Simulation summary

tetragonal NaBH₄ [No. 137], V_H center by r2SCAN with HSE06 band edges -> zero-phonon line for hole capture in charge state 0 4.01 eV, lattice reorganization energy λ (h⁺ capture, initial q = 0) 2.04 eV, average phonon energy ⟨ħω⟩ for hole trapping at a defect of charge 0 57 meV, lower limit of the Huang-Rhys parameter for hole capture at q = 0 36.0, classical hole capture barrier from the configuration coordinate diagram (initial charge 0) 0.48 eV, vertical emission energy for radiative hole capture by the 0 state 1.98 eV